First-principles data

formula & symmetry & method & remark & total spin moment per formula unit [μB] \\
\hline
V5O6(BO3) & Cmc21 & r2SCAN+U & - & 0.00 \\
MoSi2O6 & C2/m & r2SCAN+rVV10 & - & 0.00 \\
monoclinic C4H12CuN2O6 & C2/c & r2SCAN+rVV10 & - & 0.00 \\
orthorhombic Pd4PbGeAs2 & Imm2 & r2SCAN+rVV10 & - & 0.00 \\
monoclinic Lu5CdSc5SiO18 & Pc & r2SCAN & - & 0.00 \\
RbAuP & Cmce & r2SCAN & - & 0.00 \\
hexagonal Zr6RePd2 & P-62m & PBEsol & - & 0.00 \\
Eu2SiO4 & P21 & r2SCAN & - & 14.0 \\
triclinic HfZrVTe4Se2 & P1 & HISS & another spin order may be lower & 1.86 \\
LiCu5Nb2S8 & I-4m2 & r2SCAN & - & 0.00 \\
Mg3FeO4 & C2/m & r2SCAN+U & - & 0.00 \\
monoclinic CuScSe2 & C2/m & r2SCAN & - & 0.00 \\